Crystal & Symmetry & Functional & Remark & Result \\
\hline
Sn4O5 & I4/m & MACE-MPA-0 (machine-learned potential) & - & lowest optical phonon at the zone centre (negative if imaginary) -274.6 cm⁻¹ \\
Ba(OH)2·H2O & Pmc21 & r2SCAN and r2SCAN+rVV10 & signs depend on the cell's orientation & Pockels coefficient (r42) -0.68 pm/V; Pockels coefficient (r51) -0.52 pm/V; Pockels coefficient (r23) -0.40 pm/V; Pockels coefficient (r33) 0.15 pm/V; Pockels coefficient (r13) 0.02 pm/V \\